## Hf2PdIn [P4/mmm]
DFT-LDA results
cell volume (Z = 1): 73.75 Å³
volume per atom: 18.44 Å³

## Cr6WO12 [R-3]
PBE+U results
cell volume (hexagonal axes, Z = 3): 844.2 Å³

## Nd2InTe [R-3m]
r2SCAN meta-GGA results
cell volume (hexagonal axes, Z = 3): 390.6 Å³

## CaRu2SiAs [P4/mmm]
r2SCAN+rVV10 results
cell volume (10 atoms): 173.1 Å³

## K2CoI3Br [P21/m]
r2SCAN+U+rVV10 results
cell volume (14 atoms): 534.7 Å³

## La2SF4 [R-3m]
r2SCAN meta-GGA results
cell volume (hexagonal axes, 21 atoms): 340.0 Å³

## AlSF [P3m1]
rVV10 results
cell volume (3 atoms): 57.72 Å³
volume per atom: 19.24 Å³

## V2Co3 [I4/mmm]
DFT (PBEsol) results
cell volume: 110.9 Å³
number of atoms in the cell: 10

## beta-Ti3Au [Pm-3n]
EAM (force field) results
cell volume: 147.2 Å³
number of formula units Z: 2

## La2CuNiRu2Ge4 [C222]
HSE06 hybrid DFT results
cell volume: 363.3 Å³
number of formula units Z: 2

## CaMgO2 [Pmn21]
r2SCAN meta-GGA results
cell volume: 1014 Å³
number of atoms in the cell: 80
volume per atom: 12.67 Å³

## BaAgAl3 [I4mm]
DFT (PBEsol) results
cell volume (Z = 2): 227.5 Å³

## CuAgZnSiSe2Te2 [C2]
DFT (PBEsol) results
cell volume: 396.5 Å³
number of formula units Z: 2

## Ca2HgNP [P4/mmm]
DFT (PBEsol) results
cell volume: 96.76 Å³
number of atoms in the cell: 5

## Co2ZrGe2 [I4/mmm]
DFT-LDA results
cell volume: 137.3 Å³
number of formula units Z: 2

## boron phosphate [F-43m]
DFT (PBEsol) results
cell volume: 320.5 Å³
number of formula units Z: 4
volume per atom: 13.35 Å³